Computed values

formula, functional, work of separation [J/m²], shortest distance across [Å], interface dipole [eV]
film of Ba5Sb4(100) on CaS(100), r2SCAN+rVV10, 0.50, 3.03, 1.09